Calculations on ordered AgSe0.5S1.5 (#9) with r2SCAN yield an E_above_hull of 71 meV/atom, a cohesion energy of 2.87 eV/atom and a density ρ of 4.81 g cm⁻³.
With r2SCAN+rVV10, we obtain for Np1 P2 S6 (#84) an E_above_hull of 10 meV/atom, a cohesion energy of 4.20 eV/atom, a density ρ of 3.60 g cm⁻³ and a formation energy per atom including spin-orbit coupling of -0.813 eV/atom.
Calculations on K5InI6 (C2/m) with r2SCAN+rVV10 yield an E_above_hull of 14 meV/atom, a cohesion energy of 2.82 eV/atom, a density ρ of 3.47 g cm⁻³ and a formation energy per atom including spin-orbit coupling of -1.469 eV/atom.
With r2SCAN+rVV10, we obtain for Br1 Cl2 I1 Nb1 (#71) an E_above_hull of 6 meV/atom, a cohesion energy of 3.70 eV/atom, a density ρ of 4.29 g cm⁻³ and a formation energy per atom including spin-orbit coupling of -1.226 eV/atom.
With r2SCAN+U, we obtain for titanite-type MnSi2O5 an E_above_hull of 73 meV/atom and a density ρ of 4.08 g cm⁻³.
Calculations on MnCl2 (P-3m1) with r2SCAN+U+rVV10 yield an E_above_hull of 0.0 meV/atom and a density ρ of 3.05 g cm⁻³. In experiments on MnCl2 (scacchite, R-3m), the density is 2.977 g/cm³ (given as specific gravity).
With r2SCAN+rVV10, we obtain for Mo1 Nb1 S4 (#6) an E_above_hull of 13 meV/atom, a cohesion energy of 5.28 eV/atom and a density ρ of 4.70 g cm⁻³.
Calculations on Al1 As3 Ba3 (#62) with r2SCAN+rVV10 yield an E_above_hull of 35 meV/atom, a cohesion energy of 4.05 eV/atom and a density ρ of 4.94 g cm⁻³. As measured, Al1 As3 Ba3 (orthorhombic, Cmce) has a density of 4.87 g/cm³ (200 K, from X-ray cell).
With r2SCAN+rVV10, we obtain for Cd1 Ge1 Na2 S4 (#82) an E_above_hull of 20 meV/atom, a cohesion energy of 3.42 eV/atom and a density ρ of 3.08 g cm⁻³.
Calculations on C9H10N4O (P-1) with r2SCAN+rVV10 yield an E_above_hull of 208 meV/atom, a cohesion energy of 4.89 eV/atom and a density ρ of 1.41 g cm⁻³.
Calculations on C16H26Cl4N2O8Pt (#2) with r2SCAN+rVV10 yield an E_above_hull of 223 meV/atom, a cohesion energy of 4.44 eV/atom, a density ρ of 2.17 g cm⁻³ and a formation energy per atom including spin-orbit coupling of -0.438 eV/atom.
Calculations on Mg3O(CO3)2 (I-42m) with r2SCAN yield an E_above_hull of 103 meV/atom, a cohesion energy of 5.59 eV/atom and a density ρ of 2.20 g cm⁻³.
Calculations on Ag3 Ta1 Te4 (#215) with r2SCAN+rVV10 yield an E_above_hull of 0.0 meV/atom, a cohesion energy of 3.70 eV/atom, a density ρ of 6.57 g cm⁻³ and a formation energy per atom including spin-orbit coupling of -0.209 eV/atom.
With r2SCAN, we obtain for Ac1 Ag1 O1 S1 (#129) an E_above_hull of 0.0 meV/atom, a cohesion energy of 5.27 eV/atom, a density ρ of 7.91 g cm⁻³ and a formation energy per atom including spin-orbit coupling of -2.214 eV/atom.
Calculations on Co1 Nb1 O6 Ti1 (#102) with r2SCAN+U yield an E_above_hull of 57 meV/atom and a density ρ of 5.28 g cm⁻³.
Calculations on C9H12CuN4O4 (P-1) with r2SCAN+rVV10 yield an E_above_hull of 188 meV/atom, a cohesion energy of 4.75 eV/atom and a density ρ of 1.83 g cm⁻³.
Calculations on K1 S6 Sb1 Te2 (#146) with r2SCAN+rVV10 yield an E_above_hull of 59 meV/atom, a cohesion energy of 3.01 eV/atom, a density ρ of 3.53 g cm⁻³ and a formation energy per atom including spin-orbit coupling of -0.282 eV/atom.
With r2SCAN, we obtain for PdAsO4 (Pnc2) an E_above_hull of 105 meV/atom, a cohesion energy of 3.88 eV/atom and a density ρ of 6.74 g cm⁻³.
With r2SCAN+U, we obtain for Ac1 Cr1 Mo1 O6 (#149) an E_above_hull of 38 meV/atom, a density ρ of 6.32 g cm⁻³ and a formation energy per atom including spin-orbit coupling of -2.666 eV/atom.
With r2SCAN+rVV10, we obtain for NaTl2HgCl5 (Cmc21) an E_above_hull of 50 meV/atom, a cohesion energy of 2.73 eV/atom, a density ρ of 5.50 g cm⁻³ and a formation energy per atom including spin-orbit coupling of -1.222 eV/atom.
Calculations on As1 Ba1 Cu1 S4 (#82) with r2SCAN+rVV10 yield an E_above_hull of 115 meV/atom, a cohesion energy of 3.93 eV/atom and a density ρ of 3.64 g cm⁻³.
With r2SCAN+rVV10, we obtain for Li2ZnSnTe4 (Pc) an E_above_hull of 6 meV/atom, a cohesion energy of 2.94 eV/atom, a density ρ of 4.74 g cm⁻³ and a formation energy per atom including spin-orbit coupling of -0.637 eV/atom.
Calculations on Ba1 Li2 Nb2 O7 (#12) with r2SCAN yield an E_above_hull of 18 meV/atom, a cohesion energy of 6.07 eV/atom and a density ρ of 5.17 g cm⁻³.
Calculations on Cl8 Hg1 V4 (#12) with r2SCAN+U yield an E_above_hull of 41 meV/atom, a density ρ of 3.82 g cm⁻³ and a formation energy per atom including spin-orbit coupling of -1.443 eV/atom.